1. paratellurite (TeO2), Nb replacing Te: r2SCAN with HSE06 band edges (remark: further charges may be stable) PL band maximum ħω_max for radiative capture of a VBM hole in charge state -1 1.73 eV, photoluminescence linewidth at 300 K for recombination of a valence-band hole with the defect in charge state -1 0.63 eV